AlH₂SI₃ [P2₁] by r2SCAN+rVV10 -> density 3.53 g/cm³, energy above competing phases -36 meV/atom, cohesive energy 2.80 eV/atom
potassium chloride (100) with a sodium fluoride (100) overlayer, coincidence cell 2 by r2SCAN+rVV10 with HSE06 band edges -> valence offset (film less substrate) -1.06 eV, conduction offset (film less substrate) 1.19 eV
Ca₂NF [Fd-3m], Mn_Ca center by r2SCAN with HSE06 band edges -> zero phonon line (electron capture at charge +2) 1.70 eV, relaxation energy (electron capture at charge +2) 0.70 eV, mean phonon energy (electron capture at charge +2) 55 meV, lower bound on the Huang Rhys factor (electron capture at charge +2) 12.7, classical barrier to nonradiative capture (electron capture at charge +2) 0.36 eV, emission peak if radiative (electron capture at charge +2) 1.00 eV
K3Ce2USe6 [C2/m] by r2SCAN+rVV10 -> formation energy -1.90 eV/atom